1. Cu2MnTeO6 in R3: r²SCAN+U hull distance 69 meV per atom, DOS at the Fermi level 0.12 per eV per atom, unrenormalized Sommerfeld coefficient γ_0 2.9 mJ/(mol K²), theoretical density 6.15 g/cm^3, spin-orbit-corrected formation energy per atom -1.187 eV/atom
2. Ni3PtAl4 in R3: DFT (r2SCAN) hull distance 28 meV per atom, E_coh 5.01 eV/atom, DOS at the Fermi level 0.23 per eV per atom, unrenormalized Sommerfeld coefficient γ_0 4.40 mJ/(mol K²), theoretical density 7.83 g/cm^3, spin-orbit-corrected formation energy per atom -0.751 eV/atom
3. Hf2AuAl3 in R-3m: DFT (r2SCAN) hull distance 0.0 meV per atom, E_coh 5.08 eV/atom, DOS at the Fermi level 0.44 per eV per atom, unrenormalized Sommerfeld coefficient γ_0 6.24 mJ/(mol K²), theoretical density 10.19 g/cm^3, spin-orbit-corrected formation energy per atom -0.610 eV/atom
4. Ba2LuCmO6 in Fm-3m: DFT (r2SCAN) hull distance 10 meV per atom, E_coh 6.01 eV/atom, DOS at the Fermi level 0.31 per eV per atom, unrenormalized Sommerfeld coefficient γ_0 0.88 ×10⁻⁴ k_B/K per atom, theoretical density 8.20 g/cm^3, total magnetic moment 5 μB per formula unit
5. YSc2Au4In in R-3m: DFT (r2SCAN) hull distance 96 meV per atom, E_coh 4.31 eV/atom, DOS at the Fermi level 0.46 per eV per atom, unrenormalized Sommerfeld coefficient γ_0 8.64 mJ/(mol K²), theoretical density 10.97 g/cm^3, spin-orbit-corrected formation energy per atom -0.796 eV/atom
6. Heusler Fe2MnGe: DFT (r2SCAN) hull distance 132 meV per atom, E_coh 4.10 eV/atom, DOS at the Fermi level 0.58 per eV per atom, unrenormalized Sommerfeld coefficient γ_0 5.48 mJ/(mol K²), theoretical density 8.18 g/cm^3
7. SrAg2InGe in Imm2: DFT (r2SCAN) hull distance 21 meV per atom, E_coh 3.12 eV/atom, DOS at the Fermi level 0.38 per eV per atom, unrenormalized Sommerfeld coefficient γ_0 4.55 mJ/(mol K²), theoretical density 6.97 g/cm^3
8. Ba2Ir3Al9 in Cmcm: DFT (r2SCAN) hull distance 48 meV per atom, E_coh 4.76 eV/atom, DOS at the Fermi level 0.27 per eV per atom, unrenormalized Sommerfeld coefficient γ_0 9.0 mJ/(mol K²), theoretical density 6.98 g/cm^3, spin-orbit-corrected formation energy per atom -0.632 eV/atom